{"compound": "Mg7Mn5V4O16", "space_group": "R3m", "method": "r2SCAN+U", "magnetic moment [μB per atom]": 0.00}
{"compound": "EuCo4P3", "space_group": "P4/mmm", "system": "in the EuCu4P3 lattice", "method": "DFT (r2SCAN)", "magnetic moment [μB per atom]": 1.13}
{"compound": "Bi2O2(TeO3)", "space_group": "Aem2", "method": "HSE06+D3", "magnetic moment [μB per atom]": 0.00}
{"compound": "Y4CoZn3", "space_group": "P4/mmm", "method": "DFT (r2SCAN)", "magnetic moment [μB per atom]": 0.00}
{"compound": "Cs3CeSc2Te6", "space_group": "C2/m", "method": "r2SCAN+rVV10", "magnetic moment [μB per atom]": 0.00}
{"compound": "Sr2MnPaS6", "space_group": "P21/c", "method": "DFT (r2SCAN)", "magnetic moment [μB per atom]": 0.40}
{"compound": "PdCo4Ag", "space_group": "F-43m", "method": "DFT (PBEsol)", "magnetic moment [μB per atom]": 1.21}
{"compound": "Sc4FeIr3", "space_group": "I4/mmm", "method": "DFT (r2SCAN)", "magnetic moment [μB per atom]": 0.00}
{"compound": "LiPt8P2", "space_group": "C2/m", "method": "DFT (r2SCAN)", "magnetic moment [μB per atom]": 0.00}
{"compound": "titanium monoselenide", "space_group": "Pnma", "method": "DFT (r2SCAN)", "magnetic moment [μB per atom]": 0.00}
{"compound": "Sc2GaTiO6", "space_group": "Pna2_1", "method": "hybrid DFT (HSE06)", "remark": "the magnetic order is undecided", "magnetic moment [μB per atom]": 0.10}
{"compound": "FeRuIr3", "space_group": "C2/m", "method": "DFT (r2SCAN)", "magnetic moment [μB per atom]": 0.00}